DFT results

r2SCAN gives BiInO3 (R3c) a CV at 50 K of 24.5 J/(mol K), a CV at 100 K of 52.0 J/(mol K), a CV at 200 K of 88.0 J/(mol K), a CV at 298 K of 104.0 J/(mol K), a CV at 600 K of 119.0 J/(mol K) and a CV at 1000 K of 122.5 J/(mol K). r2SCAN predicts that Na3Sr7Pt2 (Cmmm) has an energy above hull (E_hull) of 10 meV atom⁻¹, an atomization energy per atom of 2.64 eV/atom, a Fermi-level density of states of 0.47 per eV per atom, a γ_bare of 13.3 mJ/(mol K²), a mass per unit volume of 3.34 g/cm^3 and a formation energy with SOC of -0.356 eV/atom. r2SCAN predicts that orthorhombic La2Ni5Pt5 (Pmmm, No. 47) has an energy above hull (E_hull) of 2 meV atom⁻¹, an atomization energy per atom of 5.62 eV/atom, a Fermi-level density of states of 0.69 per eV per atom, a γ_bare of 19.6 mJ/(mol K²), a mass per unit volume of 13.1 g/cm^3 and a formation energy with SOC of -0.648 eV/atom. PBEsol+DMFT predicts that orthorhombic NiCu2Si (Fmmm, No. 69) has an electronic specific heat coefficient of 3.144 mJ/(mol K²). r2SCAN predicts that orthorhombic V2RhIr (Cmmm, No. 65) has an energy above hull (E_hull) of 21 meV atom⁻¹, an atomization energy per atom of 5.99 eV/atom, a Fermi-level density of states of 0.59 per eV per atom, a γ_bare of 5.52 mJ/(mol K²), a mass per unit volume of 12.11 g/cm^3 and a formation energy with SOC of -0.508 eV/atom. r2SCAN gives CuAg2In2 (C2/c) an energy above hull (E_hull) of 81 meV atom⁻¹, an atomization energy per atom of 2.87 eV/atom, a Fermi-level density of states of 0.22 per eV per atom, a γ_bare of 2.60 mJ/(mol K²) and a mass per unit volume of 9.04 g/cm^3. PBEsol+DMFT gives a (0001) film of Pt2Cu (about 13 Å thick, with Ni for the outermost Pt) an electronic specific heat coefficient of 60.48 mJ/(mol K²). r²SCAN+U gives hexagonal lithium manganese borate (LiMnBO3) (P-6, No. 174) a CV at 50 K of 11.4 J/(mol K), a CV at 100 K of 36.0 J/(mol K), a CV at 200 K of 75.0 J/(mol K), a CV at 298 K of 98.4 J/(mol K), a CV at 600 K of 129.0 J/(mol K) and a CV at 1000 K of 141.0 J/(mol K). PBEsol+DMFT gives the (110) surface of tetragonal Co2AlSi (P4/mmm, No. 123) (3.8 Å film) an electronic specific heat coefficient of 22.812 mJ/(mol K²). r2SCAN predicts that YMnAlS4 (Imma) has a vibrational entropy S_vib at T = 50 K of 17.5 J/(mol K), a vibrational entropy S_vib at T = 100 K of 60.2 J/(mol K), a vibrational entropy S_vib at T = 200 K of 140.7 J/(mol K), a vibrational entropy S_vib at T = 298 K of 200.2 J/(mol K), a vibrational entropy S_vib at T = 600 K of 315.7 J/(mol K) and a vibrational entropy S_vib at T = 1000 K of 403.2 J/(mol K). r²SCAN, quasi-harmonic to first order, at constant pressure, with the electrons' part, if any predicts that tetragonal TaW2Pd (P4/nmm, No. 129) has a Cp(300 K) from r2SCAN of 97.2 J/(mol K). r²SCAN+U predicts that monoclinic V6O7F5 (Pm, No. 6) has an energy above hull (E_hull) of 26 meV atom⁻¹, a Fermi-level density of states of 0.27 per eV per atom, a γ_bare of 11.5 mJ/(mol K²) and a mass per unit volume of 4.40 g/cm^3.